formula & symmetry & theory & remark & result \\
\hline
monoclinic SrGaGe$_{3}$ & P2$_{1}$/m & DFT-r2SCAN & - & permittivity at 633 nm (ε1) 9.5; permittivity at 633 nm (ε2) 17 \\
orthorhombic UNi$_{2}$SiC & Cmcm & DFT-r2SCAN & - & states at Fermi level with spin-orbit coupling 0.80 per eV per atom \\
molybdenum disilicide (110)/Ag$_{3}$PSe$_{4}$(010) & - & r2SCAN+rVV10 with HSE06 band edges & this method failed a lab check: a barrier's change between two metals on one substrate & electron barrier 0.490 eV; hole barrier 0.838 eV \\
tetragonal Rb$_{2}$VCl$_{4}$F & P4/mmm & r2SCAN+U+rVV10 & - & field gradient Vzz (F) 11.4 ×10²¹ V/m²; field gradient's asymmetry (F) 0.43 \\